| Crystal | Symmetry | Theory | Result |
|---|---|---|---|
| BeTe | F-43m | GGA-PBEsol | cell volume (Z = 4) 176.3 Å³ |
| MgRhP | Pnma | r2SCAN+rVV10 | unit cell volume (Z = 4) 175.6 Å³ |
| Ge4 Ni3 Pt1 Rh4 | P4̄3m, cubic | r²SCAN | unit cell volume 177.1 Å³; number of formula units Z 1 |
| Au4 Ge1 In1 | R3, rhombohedral | PET-OMAD-S (machine-learned potential) | volume of the unit cell (hexagonal axes) 322.5 Å³; number of formula units Z 3; volume per atom 17.91 Å³ |
| F4 Li1 Lu1 | I4₁/a, tetragonal | revPBE | unit cell volume (24 atoms) 298.3 Å³ |
| F6 Hf1 Hg1 | R3̄, rhombohedral | r²SCAN | cell volume (hexagonal axes, Z = 3) 390.0 Å³ |
| Na1 Rh1 S2 | R3̄m, rhombohedral | GGA-PBEsol | volume of the unit cell (hexagonal axes, Z = 3) 251.0 Å³; volume per atom 20.91 Å³ |
| Au5 Ca1 Mg1 | I4̄m2, tetragonal | r²SCAN | conventional cell volume (Z = 2) 271.7 Å³ |
| N4 Nb1 Zr4 | I4/m, tetragonal | GGA-PBEsol | cell volume (Z = 2) 229.1 Å³ |
| Cl6 La1 Li1 Rb2 | P2₁/c, monoclinic | r2SCAN+rVV10 | unit-cell volume 574.0 Å³; number of atoms in the cell 20 |
| Cd1 Mn1 Se1 Te1 | Cm, monoclinic | SevenNet-l3i5 (machine-learned potential) | cell volume 734.5 Å³; number of formula units Z 6 |
| Al1 Ga3 Pd2 Sc3 | P6̄, hexagonal | HSE | unit cell volume (Z = 1) 158.0 Å³; volume per atom 17.56 Å³ |
| Mo1 Sn2 Te5 | P1̄, triclinic | r2SCAN+rVV10 | cell volume (64 atoms) 1918 Å³; volume per atom 29.97 Å³ |
| F4 Fe1 Rb1 | P4/mbm, tetragonal | r2SCAN+U | unit cell volume 185.3 Å³; number of formula units Z 2; volume per atom 15.44 Å³ |
| MgNiAgIn | F-43m | SCAN | unit cell volume (16 atoms) 259.3 Å³ |
| SrSnZr2O6 | R3 | HSE | unit cell volume (hexagonal axes, 30 atoms) 480.7 Å³ |
| Mg2 O3 Zn1 | C2/m, monoclinic | HSE | cell volume V 226.4 Å³; number of atoms in the cell 24 |
| Au1 Ir5 Rh4 | P4mm, tetragonal | GGA-PBEsol | unit cell volume 141.2 Å³; number of formula units Z 1 |
| Bi1 La4 Te3 | Cmmm, orthorhombic | PET-MAD-S 1.6 (machine-learned potential) | volume of the unit cell 551.1 Å³; number of formula units Z 2 |
| Se1 Sr3 Te2 | Immm, orthorhombic | PET-OMat-S (machine-learned potential) | unit-cell volume (12 atoms) 429.1 Å³ |
| Bi1 Sb5 Tl6 | P4̄m2, tetragonal | PET-OMAD-S (machine-learned potential) | conventional cell volume 446.5 Å³; number of atoms in the cell 12 |
| Pt1 Sb2 | Pnnm, orthorhombic | GGA-PBEsol | unit-cell volume 140.6 Å³; number of atoms in the cell 6 |
| Co1 Ge4 Hf1 Pd5 | Amm2, orthorhombic | GGA-PBEsol | cell volume (22 atoms) 332.4 Å³ |
| Al2 In3 Ta3 | P6̄2m, hexagonal | DFT-LDA | cell volume V 144.0 Å³; number of formula units Z 1 |
| Al8 Ta2 W1 | C2/m, monoclinic | r²SCAN | unit cell volume (22 atoms) 340.9 Å³; volume per atom 15.49 Å³ |
| Ag2 Au1 S2 | I4/mmm, tetragonal | GGA-PBEsol | conventional cell volume (10 atoms) 198.0 Å³ |
| Ga1 Sr6 Zn1 | Cmmm, orthorhombic | BEEF-vdW | cell volume V (Z = 2) 678.7 Å³ |
| Hg3 O8 Tc2 | P1̄, triclinic | r2SCAN+rVV10 | conventional cell volume (Z = 1) 228.9 Å³; volume per atom 17.61 Å³ |
| Chevrel-phase NaMo₆Se₈ | - | GFN1-xTB (tight binding) | cell volume V (hexagonal axes, 45 atoms) 910.3 Å³ |
| Rh2O3(II)-type Ga₂O₃ | - | SevenNet-l3i5 (machine-learned potential) | volume of the unit cell (20 atoms) 196.3 Å³ |
| Cu1 P2 Zr1 | P4/nmm, tetragonal | MS-B86bl | volume of the unit cell (Z = 2) 120.0 Å³ |
| delta-TaN | Fm3̄m, cubic | r²SCAN | unit cell volume 85.41 Å³; number of atoms in the cell 8; volume per atom 10.68 Å³ |